Calculated properties

Crystal & Space group & System & Theory & WF [eV] \\
\hline
(10-10) Al3Cu2 surface & P-3m1, No. 164 & CuAl-terminated, with CuAl beneath & DFT-r2SCAN & 4.36 \\